Simulation summary

r²SCAN + spin-orbit coupling predicts that holes in barium molybdenum oxide BaMo3O10 (P2_1/c) (remark: The holes are so heavy that they may hop rather than move in bands, which the calculation assumes) has an absolute Seebeck coefficient S(T = 300 K) at doping level N = 1e+18 cm⁻³ of 743 μV K⁻¹, an absolute Seebeck coefficient S(T = 300 K) at doping level N = 1e+19 cm⁻³ of 545 μV K⁻¹, an absolute Seebeck coefficient S(T = 300 K) at doping level N = 1e+20 cm⁻³ of 347 μV K⁻¹ and an absolute Seebeck coefficient S(T = 300 K) at doping level N = 1e+21 cm⁻³ of 152 μV K⁻¹.
HSE06 + spin-orbit coupling gives electrons in the conduction band of NZP-type SrTi4(PO4)6 (remark: The electrons are so heavy that they may hop rather than move in bands, which the calculation assumes) an absolute Seebeck coefficient S(T = 300 K) at doping level N = 1e+18 cm⁻³ of -798 μV K⁻¹, an absolute Seebeck coefficient S(T = 300 K) at doping level N = 1e+19 cm⁻³ of -600 μV K⁻¹, an absolute Seebeck coefficient S(T = 300 K) at doping level N = 1e+20 cm⁻³ of -401 μV K⁻¹ and an absolute Seebeck coefficient S(T = 300 K) at doping level N = 1e+21 cm⁻³ of -202 μV K⁻¹.
r²SCAN + spin-orbit coupling predicts that holes in Ba2Si3O8 (P2_1) (remark: The holes are so heavy that they may hop rather than move in bands, which the calculation assumes) has an absolute Seebeck coefficient S(T = 300 K) at doping level N = 1e+18 cm⁻³ of 713 μV K⁻¹, an absolute Seebeck coefficient S(T = 300 K) at doping level N = 1e+19 cm⁻³ of 515 μV K⁻¹, an absolute Seebeck coefficient S(T = 300 K) at doping level N = 1e+20 cm⁻³ of 317 μV K⁻¹ and an absolute Seebeck coefficient S(T = 300 K) at doping level N = 1e+21 cm⁻³ of 125 μV K⁻¹.
r²SCAN + spin-orbit coupling predicts that holes in MgGe2O5 (P-1) has an absolute Seebeck coefficient S(T = 300 K) at doping level N = 1e+18 cm⁻³ of 705 μV K⁻¹, an absolute Seebeck coefficient S(T = 300 K) at doping level N = 1e+19 cm⁻³ of 507 μV K⁻¹, an absolute Seebeck coefficient S(T = 300 K) at doping level N = 1e+20 cm⁻³ of 311 μV K⁻¹ and an absolute Seebeck coefficient S(T = 300 K) at doping level N = 1e+21 cm⁻³ of 130 μV K⁻¹.
HSE06 + spin-orbit coupling predicts that holes in AgAuIn2O4 (P-6m2) has an absolute Seebeck coefficient S(T = 300 K) at doping level N = 1e+18 cm⁻³ of 677 μV K⁻¹, an absolute Seebeck coefficient S(T = 300 K) at doping level N = 1e+19 cm⁻³ of 478 μV K⁻¹, an absolute Seebeck coefficient S(T = 300 K) at doping level N = 1e+20 cm⁻³ of 282 μV K⁻¹ and an absolute Seebeck coefficient S(T = 300 K) at doping level N = 1e+21 cm⁻³ of 103 μV K⁻¹.
HSE06 + spin-orbit coupling predicts that holes in GaAl3N4 (P-43m) has an absolute Seebeck coefficient S(T = 300 K) at doping level N = 1e+18 cm⁻³ of 722 μV K⁻¹, an absolute Seebeck coefficient S(T = 300 K) at doping level N = 1e+19 cm⁻³ of 524 μV K⁻¹, an absolute Seebeck coefficient S(T = 300 K) at doping level N = 1e+20 cm⁻³ of 326 μV K⁻¹ and an absolute Seebeck coefficient S(T = 300 K) at doping level N = 1e+21 cm⁻³ of 138 μV K⁻¹.
r²SCAN + spin-orbit coupling gives holes in BaYAuTeSe2 (Cmcm) (remark: The undoped crystal's own electrons and holes change the coefficient by 10 μV/K or more up to 10¹⁸ per cm³ at 900 K, and the second set's often at heavier doping and lower temperature too. Those values hang on the gap, and on giving electrons and holes the same relaxation time. r2SCAN usually makes a gap too narrow. HSE06 gives these bands a gap of 1.43 eV) an absolute Seebeck coefficient S(T = 300 K) at doping level N = 1e+18 cm⁻³ of 470 μV K⁻¹, an absolute Seebeck coefficient S(T = 300 K) at doping level N = 1e+19 cm⁻³ of 277 μV K⁻¹, an absolute Seebeck coefficient S(T = 300 K) at doping level N = 1e+20 cm⁻³ of 110 μV K⁻¹ and an absolute Seebeck coefficient S(T = 300 K) at doping level N = 1e+21 cm⁻³ of 29 μV K⁻¹.
r²SCAN + spin-orbit coupling predicts that holes in ilmenite LiNbO3 has an absolute Seebeck coefficient S(T = 300 K) at doping level N = 1e+18 cm⁻³ of 753 μV K⁻¹, an absolute Seebeck coefficient S(T = 300 K) at doping level N = 1e+19 cm⁻³ of 555 μV K⁻¹, an absolute Seebeck coefficient S(T = 300 K) at doping level N = 1e+20 cm⁻³ of 358 μV K⁻¹ and an absolute Seebeck coefficient S(T = 300 K) at doping level N = 1e+21 cm⁻³ of 170 μV K⁻¹.
HSE06 + spin-orbit coupling gives holes in beta-BiB3O6 an absolute Seebeck coefficient S(T = 300 K) at doping level N = 1e+18 cm⁻³ of 612 μV K⁻¹, an absolute Seebeck coefficient S(T = 300 K) at doping level N = 1e+19 cm⁻³ of 414 μV K⁻¹, an absolute Seebeck coefficient S(T = 300 K) at doping level N = 1e+20 cm⁻³ of 216 μV K⁻¹ and an absolute Seebeck coefficient S(T = 300 K) at doping level N = 1e+21 cm⁻³ of 50 μV K⁻¹.
HSE06 + spin-orbit coupling predicts that electrons in the conduction band of barium aluminum selenide BaAl2Se4 (Cccm) has an absolute Seebeck coefficient S(T = 300 K) at doping level N = 1e+18 cm⁻³ of -411 μV K⁻¹, an absolute Seebeck coefficient S(T = 300 K) at doping level N = 1e+19 cm⁻³ of -220 μV K⁻¹ and an absolute Seebeck coefficient S(T = 300 K) at doping level N = 1e+20 cm⁻³ of -76 μV K⁻¹.
HSE06 + spin-orbit coupling gives holes in zinc cobalt selenide ZnCo2Se4 (Fd-3m) an absolute Seebeck coefficient S(T = 300 K) at doping level N = 1e+18 cm⁻³ of 524 μV K⁻¹, an absolute Seebeck coefficient S(T = 300 K) at doping level N = 1e+19 cm⁻³ of 327 μV K⁻¹, an absolute Seebeck coefficient S(T = 300 K) at doping level N = 1e+20 cm⁻³ of 144 μV K⁻¹ and an absolute Seebeck coefficient S(T = 300 K) at doping level N = 1e+21 cm⁻³ of 32 μV K⁻¹.
HSE06 + spin-orbit coupling predicts that electrons in CsYZnSe3 (Cmcm) has an absolute Seebeck coefficient S(T = 300 K) at doping level N = 1e+18 cm⁻³ of -480 μV K⁻¹, an absolute Seebeck coefficient S(T = 300 K) at doping level N = 1e+19 cm⁻³ of -287 μV K⁻¹, an absolute Seebeck coefficient S(T = 300 K) at doping level N = 1e+20 cm⁻³ of -126 μV K⁻¹ and an absolute Seebeck coefficient S(T = 300 K) at doping level N = 1e+21 cm⁻³ of -33 μV K⁻¹.
HSE06 + spin-orbit coupling predicts that holes in magnesium tin nitride MgSnN2 (Pna2_1) has an absolute Seebeck coefficient S(T = 300 K) at doping level N = 1e+18 cm⁻³ of 529 μV K⁻¹, an absolute Seebeck coefficient S(T = 300 K) at doping level N = 1e+19 cm⁻³ of 334 μV K⁻¹, an absolute Seebeck coefficient S(T = 300 K) at doping level N = 1e+20 cm⁻³ of 163 μV K⁻¹ and an absolute Seebeck coefficient S(T = 300 K) at doping level N = 1e+21 cm⁻³ of 85 μV K⁻¹.
r²SCAN + spin-orbit coupling predicts that electrons in the conduction band of wurtzite BP (P6_3mc) has an absolute Seebeck coefficient S(T = 300 K) at doping level N = 1e+18 cm⁻³ of -422 μV K⁻¹, an absolute Seebeck coefficient S(T = 300 K) at doping level N = 1e+19 cm⁻³ of -230 μV K⁻¹, an absolute Seebeck coefficient S(T = 300 K) at doping level N = 1e+20 cm⁻³ of -97 μV K⁻¹ and an absolute Seebeck coefficient S(T = 300 K) at doping level N = 1e+21 cm⁻³ of -45 μV K⁻¹.
r²SCAN + spin-orbit coupling predicts that holes in CsSi(P2O7)F (P2_1) (remark: The holes are so heavy that they may hop rather than move in bands, which the calculation assumes) has an absolute Seebeck coefficient S(T = 300 K) at doping level N = 1e+18 cm⁻³ of 750 μV K⁻¹, an absolute Seebeck coefficient S(T = 300 K) at doping level N = 1e+19 cm⁻³ of 552 μV K⁻¹, an absolute Seebeck coefficient S(T = 300 K) at doping level N = 1e+20 cm⁻³ of 354 μV K⁻¹ and an absolute Seebeck coefficient S(T = 300 K) at doping level N = 1e+21 cm⁻³ of 158 μV K⁻¹.
HSE06 + spin-orbit coupling gives electrons in the conduction band of Na2Mg(CO3)2 (R-3) an absolute Seebeck coefficient S(T = 300 K) at doping level N = 1e+18 cm⁻³ of -514 μV K⁻¹, an absolute Seebeck coefficient S(T = 300 K) at doping level N = 1e+19 cm⁻³ of -317 μV K⁻¹, an absolute Seebeck coefficient S(T = 300 K) at doping level N = 1e+20 cm⁻³ of -139 μV K⁻¹ and an absolute Seebeck coefficient S(T = 300 K) at doping level N = 1e+21 cm⁻³ of -37 μV K⁻¹.
r²SCAN + spin-orbit coupling predicts that holes in FeB-type HfSi (Pnma) (remark: The undoped crystal's own electrons and holes change the coefficient by 10 μV/K or more up to 10²¹ per cm³ at 300 K, up to 10²¹ at 600 K and up to 10²¹ at 900 K, and the second set's often at heavier doping and lower temperature too. Those values, of which some even have their sign reversed, hang on the overlap, and on giving electrons and holes the same relaxation time. HSE06 gives these bands no gap) has an absolute Seebeck coefficient S(T = 300 K) at doping level N = 1e+18 cm⁻³ of -19 μV K⁻¹, an absolute Seebeck coefficient S(T = 300 K) at doping level N = 1e+19 cm⁻³ of -19 μV K⁻¹, an absolute Seebeck coefficient S(T = 300 K) at doping level N = 1e+20 cm⁻³ of -18 μV K⁻¹ and an absolute Seebeck coefficient S(T = 300 K) at doping level N = 1e+21 cm⁻³ of 2 μV K⁻¹.
r²SCAN + spin-orbit coupling gives holes in half-Heusler YAuPb (remark: The undoped crystal's own electrons and holes change the coefficient by 10 μV/K or more up to 10²⁰ per cm³ at 300 K, up to 10²⁰ at 600 K and up to 10²⁰ at 900 K, and the second set's often at heavier doping and lower temperature too. Those values, of which some even have their sign reversed, hang on the overlap, and on giving electrons and holes the same relaxation time. r2SCAN can close a real gap. HSE06 gives these bands no gap) an absolute Seebeck coefficient S(T = 300 K) at doping level N = 1e+18 cm⁻³ of -27 μV K⁻¹, an absolute Seebeck coefficient S(T = 300 K) at doping level N = 1e+19 cm⁻³ of -22 μV K⁻¹, an absolute Seebeck coefficient S(T = 300 K) at doping level N = 1e+20 cm⁻³ of 29 μV K⁻¹ and an absolute Seebeck coefficient S(T = 300 K) at doping level N = 1e+21 cm⁻³ of 21 μV K⁻¹.
r²SCAN + spin-orbit coupling gives holes in barium zinc zirconium sulfide Ba2ZnZrS5 (Cmc2_1) (remark: The undoped crystal's own electrons and holes change the coefficient by 10 μV/K or more up to 10¹⁸ per cm³ at 900 K, and the second set's often at heavier doping and lower temperature too. Those values hang on the gap, and on giving electrons and holes the same relaxation time. r2SCAN usually makes a gap too narrow. HSE06 gives these bands a gap of 1.78 eV) an absolute Seebeck coefficient S(T = 300 K) at doping level N = 1e+18 cm⁻³ of 560 μV K⁻¹, an absolute Seebeck coefficient S(T = 300 K) at doping level N = 1e+19 cm⁻³ of 366 μV K⁻¹ and an absolute Seebeck coefficient S(T = 300 K) at doping level N = 1e+20 cm⁻³ of 192 μV K⁻¹.
HSE06 + spin-orbit coupling predicts that electrons in the conduction band of potassium copper zirconium sulfide KCuZrS3 (Cmcm) has an absolute Seebeck coefficient S(T = 300 K) at doping level N = 1e+18 cm⁻³ of -611 μV K⁻¹, an absolute Seebeck coefficient S(T = 300 K) at doping level N = 1e+19 cm⁻³ of -414 μV K⁻¹, an absolute Seebeck coefficient S(T = 300 K) at doping level N = 1e+20 cm⁻³ of -224 μV K⁻¹ and an absolute Seebeck coefficient S(T = 300 K) at doping level N = 1e+21 cm⁻³ of -66 μV K⁻¹.
HSE06 + spin-orbit coupling predicts that holes in clinopyroxene MgGeO3 has an absolute Seebeck coefficient S(T = 300 K) at doping level N = 1e+18 cm⁻³ of 645 μV K⁻¹, an absolute Seebeck coefficient S(T = 300 K) at doping level N = 1e+19 cm⁻³ of 448 μV K⁻¹, an absolute Seebeck coefficient S(T = 300 K) at doping level N = 1e+20 cm⁻³ of 256 μV K⁻¹ and an absolute Seebeck coefficient S(T = 300 K) at doping level N = 1e+21 cm⁻³ of 108 μV K⁻¹.
HSE06 + spin-orbit coupling predicts that electrons in the conduction band of calcium titanium oxide Ca2TiO4 (Pnma) has an absolute Seebeck coefficient S(T = 300 K) at doping level N = 1e+18 cm⁻³ of -479 μV K⁻¹, an absolute Seebeck coefficient S(T = 300 K) at doping level N = 1e+19 cm⁻³ of -284 μV K⁻¹, an absolute Seebeck coefficient S(T = 300 K) at doping level N = 1e+20 cm⁻³ of -113 μV K⁻¹ and an absolute Seebeck coefficient S(T = 300 K) at doping level N = 1e+21 cm⁻³ of -30 μV K⁻¹.
r²SCAN + spin-orbit coupling gives holes in calcium gallium phosphide CaGa2P2 (P6_3/mmc) (remark: The undoped crystal's own electrons and holes change the coefficient by 10 μV/K or more up to 10¹⁸ per cm³ at 600 K and up to 10¹⁹ at 900 K, and the second set's often at heavier doping and lower temperature too. Those values hang on the gap, and on giving electrons and holes the same relaxation time. r2SCAN usually makes a gap too narrow. HSE06 gives these bands a gap of 0.76 eV) an absolute Seebeck coefficient S(T = 300 K) at doping level N = 1e+18 cm⁻³ of 306 μV K⁻¹, an absolute Seebeck coefficient S(T = 300 K) at doping level N = 1e+19 cm⁻³ of 131 μV K⁻¹ and an absolute Seebeck coefficient S(T = 300 K) at doping level N = 1e+20 cm⁻³ of 38 μV K⁻¹.
r²SCAN + spin-orbit coupling predicts that holes in YBi2O4F (P4/mmm) has an absolute Seebeck coefficient S(T = 300 K) at doping level N = 1e+18 cm⁻³ of 671 μV K⁻¹, an absolute Seebeck coefficient S(T = 300 K) at doping level N = 1e+19 cm⁻³ of 473 μV K⁻¹, an absolute Seebeck coefficient S(T = 300 K) at doping level N = 1e+20 cm⁻³ of 279 μV K⁻¹ and an absolute Seebeck coefficient S(T = 300 K) at doping level N = 1e+21 cm⁻³ of 106 μV K⁻¹.